DFT results

tetragonal Ga3 Li1 Ni8 O16 [P-4m2] was studied in r²SCAN, where its volume of the conventional unit cell equals 272.2 Å³ and its number of formula units Z equals 1. tetragonal Al4 Cu1 Pt2 [I4/mmm] was studied in PBEsol, where its volume of the conventional unit cell (Z = 2) equals 208.4 Å³ and its volume per atom equals 14.89 Å³.